First-principles data

Calculations on BiAlPAs (#9) with r2SCAN yield a frequency of the lowest Γ-point optical mode (negative values denote imaginary frequencies) of 48.70 cm^-1.